DFT results

Calculations on RuAsTe (P21/c) with r2SCAN yield a vibrational free energy (50 K) of 35 meV/atom, a vibrational free energy (100 K) of 33 meV/atom, a vibrational free energy (200 K) of 17 meV/atom, a vibrational free energy (298 K) of -9 meV/atom, a vibrational free energy (600 K) of -130 meV/atom and a vibrational free energy (1000 K) of -351 meV/atom.
Calculations on Cs3La3PuTe8 (R-3m) with r²SCAN+rVV10 yield a mean Bader charge (Cs) of 0.78 e, a mean Bader charge (La) of 1.76 e, a mean Bader charge (Pu) of 1.66 e and a mean Bader charge (Te) of -1.16 e.
With r²SCAN+rVV10 with HSE06 band edges, we obtain for trigonal HfS$_{2}$(0001)/rhombohedral Sb$_{2}$Te$_{2}$Se(0001) a valence offset (film less substrate) of -1.71 eV and a conduction offset (film less substrate) of -0.0719 eV.
Calculations on tetragonal Pd$_{14}$ScTe (P4/mmm) with r2SCAN yield a reflectance (450 nm) of 55 %, a reflectance (550 nm) of 57 %, a reflectance (633 nm) of 63 % and a reflectance (650 nm) of 64 %.
Calculations on Mg2B (R-3m) with r2SCAN yield a root-mean-square Fermi velocity of 8.73 10⁵ m/s, a plasma frequency along a of 6.19 eV, a plasma frequency along b of 6.19 eV and a plasma frequency along c of 5.11 eV.
With HSEsol, we obtain for tetragonal NbScSr$_{2}$O$_{6}$ (P4/mbm) (remark: doubtful: it includes the strain energy of another functional's geometry) an energy relative to the I4/m order of 64.87 meV/atom.
Calculations on Ba2Si (Pnma) with r2SCAN yield a shear modulus of 12.8 GPa, a Young's modulus of 32.6 GPa, a Poisson ratio of 0.28, a density of 4.34 g/cm³, a hydrostatic bulk modulus of 24.0 GPa and a universal anisotropy index of 0.31.
Calculations on tetragonal PtFeHf$_{2}$Sb$_{2}$ (I-42d) with r2SCAN yield a bulk over shear modulus of 2.01, a longitudinal sound speed of 4.63 km/s, a transverse sound speed of 2.53 km/s, a mean sound speed of 2.82 km/s, a Debye temperature of 310 K and a minimum lattice thermal conductivity of 0.73 W/(m K).
Calculations on monoclinic KrF$_{2}$ (P2$_{1}$/c) with r²SCAN+rVV10 yield a net magnetic moment of 0.0 μB per atom.
With r²SCAN+U, we obtain for monoclinic Mn$_{4}$Ni$_{2}$Zn$_{3}$O$_{12}$ (C2/c) a site moments (Ni) of -1.66 μB.
Calculations on hole carriers in monoclinic Cu$_{2}$Ba$_{2}$O$_{3}$ (C2/m) with r²SCAN + SOC (remark: The holes are so heavy that they may hop rather than move in bands, which the calculation assumes) yield a highest power factor over relaxation time (300 K) of 18 ×10¹⁰ W/(m K² s), a highest power factor over relaxation time (600 K) of 21 ×10¹⁰ W/(m K² s) and a highest power factor over relaxation time (900 K) of 19 ×10¹⁰ W/(m K² s).
Calculations on La2Mo2C3 (C2/m) with r2SCAN yield an electrons per atom (filled shells, La 5d) of 2.1, an electrons per atom (filled shells, La 4f) of 0.2, a band centre from the Fermi level (filled shells, La 4f) of -1.85 eV, an electrons per atom (filled shells, Mo 4d) of 4.9, a band centre from the Fermi level (filled shells, Mo 4d) of -2.87 eV and an electrons per atom (filled shells, C 2p) of 3.1.